[r²SCAN with HSE06 band edges] Ca3N3V [Cmcm], vanadium-site vacancy: number of unpaired electrons in the +3 charge state = 0.00, number of unpaired electrons in the +2 charge state = 1, number of unpaired electrons in the 0 charge state = 1, number of unpaired electrons in the -1 charge state = 0.00
[r²SCAN+rVV10 with HSE06 band edges] P-3m1 Pr2O3 (0001)/Fd-3m Ge (100) heterointerface, lattice match 3 (remark: 4f levels left out): hole barrier from Pr2O3 into Ge = -2.94 eV, electron barrier from Ge into Pr2O3 = 1.59 eV
[r²SCAN+rVV10] Bi-IV: ε_2 at 0.5 eV excluding the intraband (Drude) term = 119, ε_2 at 0.75 eV excluding the intraband (Drude) term = 99, ε_2 at 1 eV excluding the intraband (Drude) term = 72, ε_2 at 1.25 eV excluding the intraband (Drude) term = 52, ε_2 at 1.5 eV excluding the intraband (Drude) term = 45, ε_2 at 2 eV excluding the intraband (Drude) term = 29
[HSE06 with spin–orbit coupling] B2 OsTi [Pm-3m], CB electrons: maximum PF/τ at 300 K = 0.062 ×10¹⁰ W/(m K² s), maximum PF/τ at 600 K = 0.11 ×10¹⁰ W/(m K² s), maximum PF/τ at 900 K = 0.21 ×10¹⁰ W/(m K² s)
[DFT (r2SCAN)] Co4Pt3Rh [C2/m]: resistivity–mean free path product along the worst axis = 18.6 ×10⁻¹⁶ Ω m², transport spin polarization = 41 %
[BEEF-vdW] CHf2N [P63/mmc]: DOS within ~0.2 eV of E_F = 0.344 states/eV per atom
[r²SCAN+U] Ba2MnO6Pd [R-3m]: mean atomic volume = 13.4 Å^3/atom
[r²SCAN with spin–orbit coupling] Cu2MnS3 [Cmc21]: local orbital moment on Cu for spin quantisation along the c axis = 0.027 μ_B, μ_orb of Cu (spins ∥ b) = 0.027 μ_B